Computed values

| Compound | Space group | Functional | Result |
|---|---|---|---|
| In2GaAsSb2 | P3m1 | r2SCAN+rVV10 | unit cell volume 182.7 Å³; number of atoms in the cell 6; volume per atom 30.44 Å³ |
| KRbAl2S4 | Pm | r2SCAN meta-GGA | unit cell volume 244.8 Å³; number of formula units Z 1 |
| BaYZrPdAu | I4mm | r2SCAN meta-GGA | unit cell volume (10 atoms) 255.7 Å³ |
| Y₄SbS₃ | Cmmm | DFT-LDA | unit cell volume 350.8 Å³; number of formula units Z 2 |
| Cd3Pd3Zn2 | Immm | PET-MAD-S 1.6 (machine-learned potential) | unit cell volume (16 atoms) 261.1 Å³ |
| RbK₂TeH | P4/mmm | DFT-LDA | unit cell volume 145.2 Å³; number of atoms in the cell 5; volume per atom 29.04 Å³ |
| NaPtCu | P4/nmm | r2SCAN+rVV10 | unit cell volume 106.4 Å³; number of atoms in the cell 6 |
| Ni3AgCu2Bi2 | Pmm2 | DFT (PBE) | unit cell volume (Z = 1) 130.3 Å³ |
| Ta₂W₃ | R-3m | DFT (PBEsol) | unit cell volume (hexagonal axes, Z = 3) 245.3 Å³ |
| KBiS₂ | P-3m1 | PET-OMAD-S (machine-learned potential) | unit cell volume (4 atoms) 107.5 Å³ |
| MnV₁₁N₆H₂ | P1 | DFT (PBEsol) | unit cell volume (20 atoms) 183.6 Å³; volume per atom 9.180 Å³ |
| Cs₂Li₂SiO₄ | P-1 | DFT (PBE) | unit cell volume (18 atoms) 299.7 Å³ |